DFT results

Q: What does PET-OMAD-S (machine-learned potential) give for MgPb$_{4}$SSe$_{4}$ in No. 87?
A: The shear modulus (Hill average) is 24.37 GPa, the Young's modulus (Hill average) is 62.82 GPa, the elastic constant C11 is 108.5 GPa, the elastic constant C12 is 31.07 GPa, the elastic constant C13 is 11.23 GPa and the elastic constant C33 is 122.5 GPa.

Q: What does PET-OMat-S+D3(BJ) (machine-learned potential) give for NbO$_{8}$Si$_{2}$Y in No. 82?
A: The shear modulus (Hill average) is 97.57 GPa, the Young's modulus (Hill average) is 254.3 GPa, the elastic constant C11 is 397.4 GPa, the elastic constant C12 is 177.4 GPa, the elastic constant C13 is 136.9 GPa and the elastic constant C33 is 282.1 GPa.

Q: What does PET-OMat-S (machine-learned potential) give for Ga$_{4}$HfW in No. 216?
A: The shear modulus (Hill average) is 4.25 GPa, the Young's modulus (Hill average) is 12.59 GPa, the elastic constant C11 is 135.7 GPa, the elastic constant C12 is 111.2 GPa, the elastic constant C44 is 1.70 GPa and the Poisson's ratio (Hill average) is 0.482.

Task: estimate the Stillinger-Weber (force field) result for Hg$_{2}$SeTe$_{2}$Zn in No. 156.
Answer: shear modulus (Hill average) 16.31 GPa, Young's modulus (Hill average) 43.97 GPa, elastic constant C11 66.40 GPa, elastic constant C12 35.94 GPa, elastic constant C13 36.79 GPa and elastic constant C33 83.47 GPa

Task: estimate the PET-OMat-S (machine-learned potential) result for N$_{4}$TaZr$_{4}$ in No. 87.
Answer: shear modulus (Hill average) 117.2 GPa, Young's modulus (Hill average) 298.2 GPa, elastic constant C11 399.8 GPa, elastic constant C12 151.3 GPa, elastic constant C13 116.9 GPa and elastic constant C33 391.8 GPa

Q: What does PET-OMAD-S (machine-learned potential) give for TaAs in Fm-3m?
A: The shear modulus (Hill average) is 38.45 GPa, the Young's modulus (Hill average) is 107.0 GPa, the elastic constant C11 is 332.6 GPa, the elastic constant C12 is 80.67 GPa, the elastic constant C44 is 12.25 GPa and the Poisson's ratio (Hill average) is 0.392.

Q: What does PET-OMat-S (machine-learned potential) give for Hg3Mg6SeS5Te3 in P31m?
A: The shear modulus (Hill average) is 15.50 GPa, the Young's modulus (Hill average) is 41.59 GPa, the highest zone-centre vibration of the computed cell is 314.6 cm⁻¹, the energy of mixing from HgMg2Se2Te and HgMg2S2Te in the P3m1 structure is -1.287 meV/atom, the Poisson's ratio (Hill average) is 0.341 and the longitudinal speed of sound in a polycrystal is 3.769 km/s.

Task: estimate the PET-MAD-S 1.6+D3(BJ) (machine-learned potential) result for Ag$_{2}$S$_{4}$SiSr in No. 23.
Answer: shear modulus (Hill average) 20.00 GPa, Young's modulus (Hill average) 53.35 GPa, Poisson's ratio (Hill average) 0.333, longitudinal speed of sound in a polycrystal 4.234 km/s, transverse speed of sound in a polycrystal 2.116 km/s and elastic Debye temperature 254.7 K

Q: What does DFT-PBEsol give for Al$_{2}$BaIn$_{2}$SrTe$_{8}$ in No. 89?
A: The shear modulus (Hill average) is 13.76 GPa, the Young's modulus (Hill average) is 34.69 GPa, the elastic constant C11 is 38.63 GPa, the elastic constant C12 is 15.73 GPa and the elastic constant C13 is 13.39 GPa.

Q: What does PET-OMat-S (machine-learned potential) give for InGaAl5P7 in R3m?
A: The shear modulus (Hill average) is 44.62 GPa, the Young's modulus (Hill average) is 112.3 GPa, the elastic constant C11 is 144.3 GPa, the elastic constant C12 is 48.20 GPa, the elastic constant C13 is 39.18 GPa and the elastic constant C33 is 157.3 GPa.

Q: What does DFT-PBEsol give for CdGeO$_{4}$Rb$_{2}$ in No. 82?
A: The shear modulus (Hill average) is 17.23 GPa, the Young's modulus (Hill average) is 46.50 GPa, the elastic constant C11 is 110.4 GPa, the elastic constant C12 is 33.46 GPa and the elastic constant C13 is 45.05 GPa.